DFT results

With r2SCAN+rVV10 with HSE06 band edges, we obtain for Zn_Cu in Cu2MgSnTe4 (No. 82) (2a position (0, 0, 0), optimal growth conditions for forming this defect) a defect formation energy ΔH_D,q (q = +1, E_F = E_V) of -0.06 eV and a defect formation energy ΔH_D,q (q = 0, E_F = E_V) of 0.63 eV.
With r²SCAN, we obtain for La3TaN4 (No. 31) a calculated energy gap including spin-orbit interaction of 0.00 eV.